Sr₃YIrO₆ (R-3c) by r2SCAN → m_h* (Fröhlich model) 3.9 m₀, m_e* (Fröhlich model) 2.2 m₀